At the PBE+D3(BJ) level, a sheet of BiSbSe3 (Cm) (1 layer) shows a cleavage energy of 0.41 J/m^2. At the PBE+D3(BJ) level, a 2D slab of Nb1 S1 Se1 (P63mc) (2L) shows a cleavage energy of 0.56 J/m^2. According to r2SCAN+D3(BJ), a 2D slab of monoclinic germanium phosphide (C2/m) (layer number N = 1) has a cleavage energy of 0.34 J/m^2. At the LDA level, a 2D slab of Ge1 Mg1 O6 Si2 (R3) (layer number N = 1) shows a cleavage energy of 0.24 J/m^2. According to PBE+D3(BJ), a 2D slab of Hf2 Se6 V1 (C2/m) (2L) has a cleavage energy of 0.50 J/m^2. At the PBE+D3(BJ) level, a sheet of α-TiNI (Pmmn) (1 layer) shows a cleavage energy of 0.32 J/m^2. At the r2SCAN+D3(BJ) level, a 2D slab of 4H-niobium diselenide (P-6m2) (2L) (remark: doubtful: the k-mesh, or the interpolation on it, may be too coarse) shows a cleavage energy of 0.45 J/m^2. At the PBE+D3(BJ) level, a 2D slab of Hf1 S1 Se1 (P3m1) (5L) shows a cleavage energy of 0.45 J/m^2.